1. Cr₂BaAs₂ (103) surface (I4/mmm), Cr termination above As: r2SCAN sphere-integrated magnetic moment of the topmost chromium atoms 3.38 Bohr magnetons
2. orthorhombic CuLa₂O₄ (001) surface, a half layer of O termination above O: r2SCAN sphere-integrated magnetic moment of the topmost copper atoms 0.48 Bohr magnetons
3. FeCu₃S₄ (101) surface (I4̄2m), a half layer of Cu termination above S, Cu, S and Fe: r2SCAN sphere-integrated magnetic moment of the topmost iron atoms 3.08 Bohr magnetons
4. Ni₉CuO₁₀ (103̄) surface (P1̄), Ni9CuO10 termination above Ni9CuO10: r2SCAN+U sphere-integrated magnetic moment of the topmost nickel atoms 1.64 Bohr magnetons, sphere-integrated magnetic moment of the topmost copper atoms 0.62 Bohr magnetons
5. SrCoAsO₅H (001) surface (P2₁2₁2₁), CoH termination above 3 O: r2SCAN+U sphere-integrated magnetic moment of the topmost cobalt atoms 2.44 Bohr magnetons
6. CePO4 (P21/c), (001) surface, ending in O over 2 O: r2SCAN+U sphere-integrated magnetic moment of the topmost cerium atoms 0.95 Bohr magnetons
7. Ce2CrN3 (Immm), (101) surface, ending in Ce over N: r2SCAN sphere-integrated magnetic moment of the topmost chromium atoms 2.28 Bohr magnetons
8. V₆Fe₄Mn₃O₂₄ (010) surface (P1̄), O (out of FeO₃) termination above FeO₂ (out of FeO₃) and V: r2SCAN+U sphere-integrated magnetic moment of the topmost iron atoms 3.77 Bohr magnetons, sphere-integrated magnetic moment of the topmost manganese atoms 4.03 Bohr magnetons
9. NiCrCaAs₂ (001) surface (I4̄m2), a half layer of Ca termination above As: r2SCAN sphere-integrated magnetic moment of the topmost nickel atoms 0.57 Bohr magnetons, sphere-integrated magnetic moment of the topmost chromium atoms 2.63 Bohr magnetons
10. RuAs (Pnma), (001) surface, ending in As over Ru: r2SCAN sphere-integrated magnetic moment of the topmost ruthenium atoms 0.01 Bohr magnetons
11. BaZnMnF6 (P312), (11-20) surface, ending in F over F and F: r2SCAN+U sphere-integrated magnetic moment of the topmost manganese atoms 4.06 Bohr magnetons
12. Ruddlesden-Popper Sr3Fe2O6 (I4/mmm), (001) surface, ending in O over Sr: r2SCAN+U sphere-integrated magnetic moment of the topmost iron atoms 3.69 Bohr magnetons
13. Ba2SmOsO6 (Fm-3m), (111) surface, ending in half a plane of Sm over Ba: r2SCAN (remark: The ionisation energy lies outside the usual range, so it may be wrong; 4f moments left out) sphere-integrated magnetic moment of the topmost osmium atoms 1.22 Bohr magnetons
14. Pd₂CeAs₂ (001) surface (I4/mmm), a half layer of Pd termination above As: r2SCAN sphere-integrated magnetic moment of the topmost cerium atoms 0.92 Bohr magnetons
15. huntite-type CeSc₃B₄O₁₂ (011̄2) surface, a half layer of O termination above ScB, a half layer of O and O: r2SCAN+U sphere-integrated magnetic moment of the topmost cerium atoms 0.93 Bohr magnetons
16. InPt₂U₂ (110) surface (P4/mbm), a half layer of In termination above U: r2SCAN sphere-integrated magnetic moment of the topmost uranium atoms 2.57 Bohr magnetons
17. Bi₃Co (001) surface (P2₁/c), Bi termination above Bi and CoBi: r2SCAN+rVV10 sphere-integrated magnetic moment of the topmost cobalt atoms 0.60 Bohr magnetons
18. CeCoIn5 (P4/mmm), (100) surface, ending in half a plane of In over CeCoIn2: r2SCAN sphere-integrated magnetic moment of the topmost cerium atoms 1.07 Bohr magnetons, sphere-integrated magnetic moment of the topmost cobalt atoms 1.26 Bohr magnetons
19. NiLa₂BaO₅ (100) surface (Immm), NiLa2BaO5 termination above NiLa2BaO5: r2SCAN+U sphere-integrated magnetic moment of the topmost nickel atoms 1.58 Bohr magnetons
20. Cr₂As (110) surface (P4/nmm), a half layer of Cr termination above CrAs: r2SCAN sphere-integrated magnetic moment of the topmost chromium atoms 3.51 Bohr magnetons
21. MnCaF₆ (111) surface (Fm3̄m), a half layer of Ca termination above 3 F: r2SCAN+U sphere-integrated magnetic moment of the topmost manganese atoms 2.42 Bohr magnetons
22. CrP (Pnma), (001) surface, ending in P over Cr: r2SCAN sphere-integrated magnetic moment of the topmost chromium atoms 2.46 Bohr magnetons
23. Ba2La2NiTe2O12 (R-3), (0001) surface, ending in Ba over 3 O: r2SCAN+U sphere-integrated magnetic moment of the topmost nickel atoms 1.71 Bohr magnetons
24. Tl₃Gd (111) surface (Pm3̄m), Tl3Gd termination above Tl3Gd: r2SCAN sphere-integrated magnetic moment of the topmost gadolinium atoms 7.27 Bohr magnetons
25. Na2VO(P2O7) (P21/c), (100) surface, ending in O (out of NaO) over Na (out of NaO) and OP: r2SCAN+U sphere-integrated magnetic moment of the topmost vanadium atoms 0.74 Bohr magnetons
26. Co₆Zr₂B (111) surface (Fm3̄m), ZrCo₃ termination above B: r2SCAN sphere-integrated magnetic moment of the topmost cobalt atoms 1.25 Bohr magnetons
27. Gd₂B₄O₉ (100) surface (P1̄), O termination above a half layer of B, O, Gd, O and 3 O: r2SCAN sphere-integrated magnetic moment of the topmost gadolinium atoms 6.84 Bohr magnetons
28. K2CoCl4 (P21/c), (001) surface, ending in K over Cl: r2SCAN+U+rVV10 sphere-integrated magnetic moment of the topmost cobalt atoms 2.58 Bohr magnetons
29. NiCaSi₂O₆ (110) surface (C2/c), O termination above Ni: r2SCAN+U sphere-integrated magnetic moment of the topmost nickel atoms 1.64 Bohr magnetons
30. FeDyO₃ orthoferrite (001) surface, 2 O termination above O: r2SCAN+U (remark: 4f moments left out) sphere-integrated magnetic moment of the topmost iron atoms 3.79 Bohr magnetons
31. TbCrTeO6 (P-31c), (10-10) surface, ending in Cr (out of CrTe) over half a plane of O, half a plane of O, Te (out of CrTe) and Tb2O4: r2SCAN+U (remark: 4f moments left out) sphere-integrated magnetic moment of the topmost chromium atoms 2.29 Bohr magnetons
32. cubic perovskite VBaO₃ (111) surface, a half layer of V termination above BaO₃: r2SCAN sphere-integrated magnetic moment of the topmost vanadium atoms 0.53 Bohr magnetons